First-principles data

Cu₂O₈Tl₃V₂ in P1̄ by r2SCAN+U -> energy relative to competing phases 35 meV per atom
Pt₄SiSn₃Sr₂ in P4̄m2 by DFT (r2SCAN) -> width of the hyperbolic frequency range 0.00 eV, mean interband ε″ (800–2500 nm) 38
Cl₆NbO₄Pr₃ in P6₃/m by DFT (r2SCAN) -> minimum niobium–oxygen bond distance d_min 1.88 Å, minimum praseodymium–oxygen bond distance d_min 2.38 Å, minimum praseodymium–chlorine bond distance d_min 2.92 Å
Sc3Pt4In in R-3m by DFT (r2SCAN) -> interband ε_2 at 0.5 eV 124, interband ε_2 at 0.75 eV 56, interband ε_2 at 1 eV 28, interband ε_2 at 1.25 eV 14, interband ε_2 at 1.5 eV 9.0, interband ε_2 at 2 eV 7.4